Calculated properties

| Compound | Space group | Method | Result |
|---|---|---|---|
| Zn₃Ir₂Ca₂ | C2/m, no. 12 | r²SCAN | (ρλ)_max (worst transport axis) 28.0 ×10⁻¹⁶ Ω m² |
| AlTaNi₂ | P6₃/mmc, no. 194 | r²SCAN | (ρλ)_max (worst transport axis) 28.4 ×10⁻¹⁶ Ω m²; spin polarisation of the current 21 % |
| RhSc₄Te | Pnma, no. 62 | r²SCAN | (ρλ)_max (worst transport axis) 81.0 ×10⁻¹⁶ Ω m² |
| Bi₂SnY₄ | I4̄2d, no. 122 | r2SCAN+rVV10 | (ρλ)_max (worst transport axis) 52.9 ×10⁻¹⁶ Ω m²; spin polarisation of the current 100 % |
| Mn3Ga2Al | Cmmm | r²SCAN | (ρλ)_max (worst transport axis) 28.3 ×10⁻¹⁶ Ω m² |
| CuZr₄Si₄ | C2/m, no. 12 | r²SCAN | (ρλ)_max (worst transport axis) 24.1 ×10⁻¹⁶ Ω m² |
| Au₆YCa₅ | Immm, no. 71 | r²SCAN | (ρλ)_max (worst transport axis) 14.8 ×10⁻¹⁶ Ω m² |
| Yb3Ga8 | Immm | r²SCAN | (ρλ)_max (worst transport axis) 45.1 ×10⁻¹⁶ Ω m² |
| Cu₄IrSc₅ | P4/mmm, no. 123 | r²SCAN | (ρλ)_max (worst transport axis) 14.4 ×10⁻¹⁶ Ω m² |
| Sc5Pt2As | I4/mcm | r²SCAN | (ρλ)_max (worst transport axis) 39.8 ×10⁻¹⁶ Ω m² |
| ZrP₂ | P4/nmm, no. 129 | r²SCAN | (ρλ)_max (worst transport axis) 64.9 ×10⁻¹⁶ Ω m² |
| Hf2CuAuGa2 | P3m1 | r²SCAN | (ρλ)_max (worst transport axis) 49.6 ×10⁻¹⁶ Ω m² |